compound & space group & functional & remark & result \\
\hline
D019 Co3Pt & P63/mmc & r2SCAN meta-GGA & - & net moment per formula unit 6.03 μB \\
Sn₂Ba & I4₁/amd & DFT-LDA & - & total spin moment 0.00 μB/formula unit \\
Sc₂La₂SrO₇ & I4/mmm & PBE0 & - & net magnetic moment per formula unit 0.00 μB \\
PdBa₄P & C2/m & r2SCAN+rVV10 & - & net moment 0.63 μB/formula unit \\
Sr2TbRuO6 & P21/c & r2SCAN meta-GGA & 4f moments left out & magnetic moment per formula unit 0.00 μB \\
WSr₃O₆ & Cmce & r2SCAN+U & - & magnetic moment 0.00 μB per formula unit \\
Ti₆SiBi₂ & P-62m & r2SCAN meta-GGA & - & total spin moment per formula unit 0.00 μB \\
FeO & C2/m & HSE06 hybrid DFT & - & total spin moment 0.00 μB/formula unit \\
CoCa₂ & I4/mmm & r2SCAN meta-GGA & - & magnetic moment 0.00 μB per formula unit \\
NpSr₂Te₄ & Pbam & r2SCAN+rVV10 & - & net moment per formula unit 0.00 μB \\
Fe6Ga2Al & C2/m & r2SCAN meta-GGA & - & total magnetic moment 15.21 μB/formula unit \\
Ce3In & Pm-3m & DFT (PBE) & - & net moment 3.35 μB/formula unit \\
CoPbF₄ & C2/m & PBEsol+SOC & another spin order may be lower & magnetic moment 3.00 μB/formula unit \\
monoclinic WFeSr₂O₆ & - & r2SCAN meta-GGA & - & total spin moment 4.0 μB per formula unit \\
Bi₂In₂Ba & P6₃/mmc & r2SCAN meta-GGA & - & magnetic moment 0.00 μB/formula unit \\
Ga8CrV7O24 & P-3m1 & r2SCAN+U & the magnetic order is undecided & total spin moment per formula unit 17.00 μB \\
SbSCl₇ & Fmm2 & r2SCAN+D4 & - & total magnetic moment 0.00 μB/formula unit \\
Pt₂MnTa & I4/mmm & r2SCAN meta-GGA & - & net moment 0.00 μB/formula unit \\
Cu₂Co & Cmcm & DFT (PBEsol) & other calculations of this phase find no net moment & magnetic moment 1.53 μB per formula unit \\
MoCs₂Br₆ & P-3m1 & r2SCAN meta-GGA & another spin order may be lower & total spin moment per formula unit 2.00 μB \\
RuRaO₄ & I4₁/amd & r2SCAN meta-GGA & - & net magnetic moment 0.00 μB/formula unit \\
CuPd₂Sr₃ & P-3m1 & r2SCAN meta-GGA & - & net magnetic moment per formula unit 0.00 μB \\
BiZr₅ & Cmmm & r2SCAN meta-GGA & - & total magnetic moment 0.38 μB per formula unit \\
Be₄IrHf & F-43m & r2SCAN meta-GGA & - & magnetic moment 0.00 μB/formula unit \\
n = 2 Ruddlesden–Popper Ti₂Sr₃O₇ & - & r2SCANh & - & magnetic moment per formula unit 0.00 μB \\
Au₃Fe₃O₈ & R32 & DFT (PBE) & another spin order may be lower & magnetic moment per formula unit 8.46 μB \\
YPSe₄ & P-1 & optB86b-vdW & - & total magnetic moment 0.00 μB/formula unit \\
AlCo₂GeSi & P3m1 & r2SCAN meta-GGA & - & magnetic moment 0.00 μB/formula unit \\
K3BaMgSi & Pmmn & r2SCAN meta-GGA & - & magnetic moment 0.00 μB/formula unit \\
TaKTe₃ & Pnma & r2SCAN meta-GGA & - & net magnetic moment 0.00 μB/formula unit \\
Cu₂PO₄ & I-42m & vdW-DF3-opt2 & the magnetic order is undecided & magnetic moment 0.99 μB per formula unit \\
Ti₂BiNaO₆ & P2₁ & r2SCAN meta-GGA & - & total spin moment 0.00 μB/formula unit \\